- Ta4NiCo (I422): EAM (force field) (remark: without LO-TO splitting) highest zone-center phonon 303 cm-1
- monoclinic C₁₈H₁₆FNO (P2₁): r2SCAN+rVV10 electrons per atom (filled shells, C 2p) 2.8, band centre from the valence band top (filled shells, C 2p) -4.69 eV, electrons per atom (filled shells, H 1s) 0.7, band centre from the valence band top (filled shells, H 1s) -5.50 eV, electrons per atom (filled shells, O 2p) 4.3, band centre from the valence band top (filled shells, O 2p) -3.78 eV
- monoclinic GaNa₂RbI₄ (P2/m): r2SCAN+rVV10 nearest neighbours (Na–I) 3.17 Å, nearest neighbours (Ga–I) 3.38 Å, nearest neighbours (Rb–I) 3.50 Å
- tetragonal RhCaSi (P4/nmm): r²SCAN density of states within about 0.4 eV of the Fermi level 0.490 states/eV per atom